r²SCAN+rVV10 predicts that Cr₂MnK₂Te₆ (C2/m) has a ΔHf of -0.69 eV per atom.

r2SCAN meta-GGA gives Li2NpTiS4 (P2/m) a ΔHf of -1.72 eV per atom.

DFT-LDA gives Mg6TiO8 (Fm-3m) a ΔHf of -3.11 eV per atom.

PET-MAD-S 1.6 (machine-learned potential) gives Al8Sn (I4/mmm) a ΔHf of 0.09 eV per atom.